{"compound": "GdSBr", "space_group": "P21/c", "method": "r²SCAN+rVV10", "M_tot [μB per formula unit]": 0.00}